First-principles data

Within r2SCAN meta-GGA, cubic CsAt [Pm$\bar{3}$m] is found to have a calculated VBM–CBM gap of 3.52 eV.